r2SCAN+rVV10 run on C18H34CoN4O14 [#2] finished: hull distance = 94 meV/atom, cohesive energy (E_coh) = 4.57 eV/atom, mass per unit volume = 1.59 g/cc